Q: What does r2SCAN give for NiGa5?
A: The reaction volume change ΔV/V_0 (elements → compound) is -11.3 %, the enthalpy of formation is -88.8 kJ/mol and the signed distance to the convex hull of competing phases (negative if stable) is 14.4 kJ/mol.

Task: estimate the r2SCAN result for co-substituted Ag3Sn (Zn on 6/18 Ag sites, Al on 3/6 Sn sites).
Answer: reaction volume change ΔV/V_0 (elements → compound) -2.59 %, enthalpy of formation 0.0120 eV/atom and signed distance to the convex hull of competing phases (negative if stable) 0.036 eV/atom

Task: estimate the r2SCAN result for Cu2Al3.
Answer: reaction volume change ΔV/V_0 (elements → compound) 2.93 %, enthalpy of formation -93.10 kJ/mol and signed distance to the convex hull of competing phases (negative if stable) -0.90 kJ/mol

Q: What does r2SCAN give for Cu3Sn with Zn on 6 of 30 Cu sites and Bi on 4 of 10 Sn sites (remark: it fails the test of stability)?
A: The reaction volume change ΔV/V_0 (elements → compound) is -6.92 %, the enthalpy of formation is 0.0636 eV/atom and the signed distance to the convex hull of competing phases (negative if stable) is 0.11 eV/atom.